Calculated properties

- Ag1 Au1 Ga1 Sc1 (F-43m, #216): r²SCAN unscreened intraband plasma energy 5.00 eV, lowest plasmon energy ħω_pl 12.53 eV, quasi-static Q_LSPR (−ε1/ε2) at 633 nm 0.81, total solar absorptance of an opaque surface 39 %, luminous transmittance T_lum for a 10 nm thin film 29 %, average imaginary part of the interband relative permittivity (800–2500 nm) 27
- Mn2Pd4AlSn (R-3m): r²SCAN unscreened intraband plasma energy 5.86 eV, lowest principal unscreened plasma frequency 5.51 eV, lowest plasmon energy ħω_pl 13.43 eV, quasi-static Q_LSPR (−ε1/ε2) at 633 nm 0.69, total solar absorptance of an opaque surface 35 %, luminous transmittance T_lum for a 10 nm thin film 49 %
- Cu4 Ga1 Si3 Y2 (P-4m2, #115): r²SCAN unscreened intraband plasma energy 5.00 eV, lowest principal unscreened plasma frequency 4.49 eV, lowest plasmon energy ħω_pl 15.57 eV, total solar absorptance of an opaque surface 43 %, luminous transmittance T_lum for a 10 nm thin film 25 %, hyperbolic spectral bandwidth Δ(ħω) 0.00 eV
- Co1 In1 Ir1 Ti1 (F-43m, #216): r²SCAN unscreened intraband plasma energy 3.17 eV, lowest plasmon energy ħω_pl 14.32 eV, total solar absorptance of an opaque surface 50 %, luminous transmittance T_lum for a 10 nm thin film 17 %, average imaginary part of the interband relative permittivity (800–2500 nm) 18
- Ag1 Cu7 (P4/mmm, #123): r²SCAN unscreened intraband plasma energy 8.69 eV, lowest principal unscreened plasma frequency 8.52 eV, quasi-static Q_LSPR (−ε1/ε2) at 633 nm 1.4, total solar absorptance of an opaque surface 18 %, luminous transmittance T_lum for a 10 nm thin film 41 %, average imaginary part of the interband relative permittivity (800–2500 nm) 2.4
- Cu4 Lu3 Si4 (Immm, #71): r²SCAN unscreened intraband plasma energy 3.31 eV, lowest principal unscreened plasma frequency 2.55 eV, lowest plasmon energy ħω_pl 16.59 eV, total solar absorptance of an opaque surface 50 %, luminous transmittance T_lum for a 10 nm thin film 24 %, hyperbolic spectral bandwidth Δ(ħω) 0.00 eV
- D03 Fe3Co (Fm-3m): r²SCAN unscreened intraband plasma energy 6.42 eV, lowest plasmon energy ħω_pl 7.05 eV, quasi-static Q_LSPR (−ε1/ε2) at 633 nm 0.09, total solar absorptance of an opaque surface 38 %, luminous transmittance T_lum for a 10 nm thin film 21 %, average imaginary part of the interband relative permittivity (800–2500 nm) 24
- Nb1 Rh3 Y2 (R-3m, #166): r²SCAN unscreened intraband plasma energy 4.88 eV, lowest principal unscreened plasma frequency 4.74 eV, lowest plasmon energy ħω_pl 11.09 eV, total solar absorptance of an opaque surface 42 %, luminous transmittance T_lum for a 10 nm thin film 21 %, hyperbolic spectral bandwidth Δ(ħω) 0.00 eV
- Pd8Ga (I4/mmm): r²SCAN unscreened intraband plasma energy 5.56 eV, lowest principal unscreened plasma frequency 5.39 eV, quasi-static Q_LSPR (−ε1/ε2) at 633 nm 0.62, total solar absorptance of an opaque surface 29 %, luminous transmittance T_lum for a 10 nm thin film 25 %, hyperbolic spectral bandwidth Δ(ħω) 0.00 eV
- HfTi3Cu2 (P4mm): r²SCAN unscreened intraband plasma energy 3.20 eV, lowest principal unscreened plasma frequency 2.48 eV, lowest plasmon energy ħω_pl 15.44 eV, total solar absorptance of an opaque surface 40 %, luminous transmittance T_lum for a 10 nm thin film 16 %, hyperbolic spectral bandwidth Δ(ħω) 0.00 eV
- Au1 Pd1 Se4 (P2/m, #10): r²SCAN unscreened intraband plasma energy 3.41 eV, lowest principal unscreened plasma frequency 2.56 eV, total solar absorptance of an opaque surface 51 %, luminous transmittance T_lum for a 10 nm thin film 31 %, average imaginary part of the interband relative permittivity (800–2500 nm) 19
- Ca1 Pd1 (Cmcm, #63): r²SCAN unscreened intraband plasma energy 3.08 eV, lowest principal unscreened plasma frequency 2.60 eV, lowest plasmon energy ħω_pl 6.87 eV, quasi-static Q_LSPR (−ε1/ε2) at 633 nm 0.50, total solar absorptance of an opaque surface 43 %, luminous transmittance T_lum for a 10 nm thin film 40 %
- HfNi2Ga5 (I4/mmm): r²SCAN unscreened intraband plasma energy 4.50 eV, lowest principal unscreened plasma frequency 3.49 eV, lowest plasmon energy ħω_pl 15.34 eV, total solar absorptance of an opaque surface 42 %, luminous transmittance T_lum for a 10 nm thin film 19 %, hyperbolic spectral bandwidth Δ(ħω) 0.00 eV
- Ge1 La1 Ni2 P1 (I4mm, #107): r²SCAN unscreened intraband plasma energy 4.45 eV, lowest principal unscreened plasma frequency 3.91 eV, lowest plasmon energy ħω_pl 15.86 eV, total solar absorptance of an opaque surface 48 %, luminous transmittance T_lum for a 10 nm thin film 33 %, hyperbolic spectral bandwidth Δ(ħω) 0.00 eV
- Au5 Ga1 In2 (P1, #1): r²SCAN unscreened intraband plasma energy 6.16 eV, lowest principal unscreened plasma frequency 5.73 eV, lowest plasmon energy ħω_pl 10.63 eV, quasi-static Q_LSPR (−ε1/ε2) at 633 nm 1.0, total solar absorptance of an opaque surface 23 %, luminous transmittance T_lum for a 10 nm thin film 20 %
- Co3 Mg1 P2 (C2/m, #12): r²SCAN unscreened intraband plasma energy 2.33 eV, lowest principal unscreened plasma frequency 1.13 eV, lowest plasmon energy ħω_pl 20.98 eV, total solar absorptance of an opaque surface 46 %, luminous transmittance T_lum for a 10 nm thin film 26 %, hyperbolic spectral bandwidth Δ(ħω) 0.00 eV
- Nb3 S4 (P6_3/m, #176): r²SCAN unscreened intraband plasma energy 1.72 eV, lowest principal unscreened plasma frequency 0.87 eV, lowest plasmon energy ħω_pl 21.92 eV, total solar absorptance of an opaque surface 58 %, luminous transmittance T_lum for a 10 nm thin film 31 %, hyperbolic spectral bandwidth Δ(ħω) 0.00 eV
- Ni3AgO (Pm-3m): r²SCAN unscreened intraband plasma energy 3.11 eV, total solar absorptance of an opaque surface 52 %, luminous transmittance T_lum for a 10 nm thin film 35 %, average imaginary part of the interband relative permittivity (800–2500 nm) 20
- Ba8RhPt3 (R-3m): r2SCAN+rVV10 unscreened intraband plasma energy 2.48 eV, lowest principal unscreened plasma frequency 2.30 eV, lowest plasmon energy ħω_pl 6.53 eV, total solar absorptance of an opaque surface 57 %, luminous transmittance T_lum for a 10 nm thin film 46 %, hyperbolic spectral bandwidth Δ(ħω) 0.00 eV
- Ta10 W1 (C2/m, #12): r²SCAN unscreened intraband plasma energy 6.62 eV, lowest principal unscreened plasma frequency 6.50 eV, quasi-static Q_LSPR (−ε1/ε2) at 633 nm 0.27, total solar absorptance of an opaque surface 33 %, luminous transmittance T_lum for a 10 nm thin film 39 %, average imaginary part of the interband relative permittivity (800–2500 nm) 16
- Ni2 Sc1 Zn1 (I4/mmm, #139): r²SCAN unscreened intraband plasma energy 6.15 eV, lowest plasmon energy ħω_pl 6.41 eV, quasi-static Q_LSPR (−ε1/ε2) at 633 nm 0.31, total solar absorptance of an opaque surface 37 %, luminous transmittance T_lum for a 10 nm thin film 33 %, average imaginary part of the interband relative permittivity (800–2500 nm) 19
- iron digermanide (Fm-3m, #225): r²SCAN unscreened intraband plasma energy 3.55 eV, lowest plasmon energy ħω_pl 17.95 eV, total solar absorptance of an opaque surface 40 %, luminous transmittance T_lum for a 10 nm thin film 19 %, average imaginary part of the interband relative permittivity (800–2500 nm) 46
- CeZn (Pm-3m): r²SCAN unscreened intraband plasma energy 3.38 eV, lowest plasmon energy ħω_pl 12.37 eV, quasi-static Q_LSPR (−ε1/ε2) at 633 nm 0.16, total solar absorptance of an opaque surface 39 %, luminous transmittance T_lum for a 10 nm thin film 25 %, average imaginary part of the interband relative permittivity (800–2500 nm) 39
- B3 W1 Y1 (P2_1/m, #11): r²SCAN unscreened intraband plasma energy 3.71 eV, lowest principal unscreened plasma frequency 3.45 eV, lowest plasmon energy ħω_pl 20.01 eV, total solar absorptance of an opaque surface 47 %, luminous transmittance T_lum for a 10 nm thin film 28 %, hyperbolic spectral bandwidth Δ(ħω) 0.00 eV
- Ca3 Cu2 Ge4 (C2/m, #12): r²SCAN unscreened intraband plasma energy 3.64 eV, lowest principal unscreened plasma frequency 2.25 eV, lowest plasmon energy ħω_pl 13.74 eV, total solar absorptance of an opaque surface 55 %, luminous transmittance T_lum for a 10 nm thin film 32 %, hyperbolic spectral bandwidth Δ(ħω) 0.00 eV
- Y1 Zr11 (P6/mmm, #191): r²SCAN unscreened intraband plasma energy 2.74 eV, lowest plasmon energy ħω_pl 15.85 eV, quasi-static Q_LSPR (−ε1/ε2) at 633 nm 0.16, total solar absorptance of an opaque surface 37 %, luminous transmittance T_lum for a 10 nm thin film 20 %, hyperbolic spectral bandwidth Δ(ħω) 0.00 eV
- Ag3 In1 (I4/mmm, #139): r²SCAN unscreened intraband plasma energy 8.66 eV, quasi-static Q_LSPR (−ε1/ε2) at 633 nm 1.5, total solar absorptance of an opaque surface 18 %, luminous transmittance T_lum for a 10 nm thin film 32 %, hyperbolic spectral bandwidth Δ(ħω) 0.00 eV, average imaginary part of the interband relative permittivity (800–2500 nm) 16
- Au1 In2 Pt1 (P-3m1, #164): r²SCAN unscreened intraband plasma energy 7.28 eV, lowest principal unscreened plasma frequency 5.37 eV, lowest plasmon energy ħω_pl 11.15 eV, quasi-static Q_LSPR (−ε1/ε2) at 633 nm 1.0, total solar absorptance of an opaque surface 30 %, luminous transmittance T_lum for a 10 nm thin film 38 %
- Cu6 Pd1 Zn2 (C2/m, #12): r²SCAN unscreened intraband plasma energy 7.85 eV, lowest principal unscreened plasma frequency 6.55 eV, lowest plasmon energy ħω_pl 10.24 eV, quasi-static Q_LSPR (−ε1/ε2) at 633 nm 2.2, total solar absorptance of an opaque surface 20 %, luminous transmittance T_lum for a 10 nm thin film 44 %
- Mn1 Ta1 Ti1 (Imma, #74): r²SCAN unscreened intraband plasma energy 3.57 eV, lowest principal unscreened plasma frequency 3.00 eV, lowest plasmon energy ħω_pl 19.00 eV, quasi-static Q_LSPR (−ε1/ε2) at 633 nm 0.01, total solar absorptance of an opaque surface 40 %, luminous transmittance T_lum for a 10 nm thin film 17 %
- Ag1 Mg7 (Fm-3m, #225): r²SCAN unscreened intraband plasma energy 7.56 eV, lowest plasmon energy ħω_pl 10.58 eV, quasi-static Q_LSPR (−ε1/ε2) at 633 nm 2.9, total solar absorptance of an opaque surface 11 %, luminous transmittance T_lum for a 10 nm thin film 25 %, average imaginary part of the interband relative permittivity (800–2500 nm) 47
- Al1 Rh1 Ru1 Sc1 (F-43m, #216): r²SCAN unscreened intraband plasma energy 5.49 eV, lowest plasmon energy ħω_pl 15.61 eV, quasi-static Q_LSPR (−ε1/ε2) at 633 nm 0.01, total solar absorptance of an opaque surface 46 %, luminous transmittance T_lum for a 10 nm thin film 35 %, average imaginary part of the interband relative permittivity (800–2500 nm) 17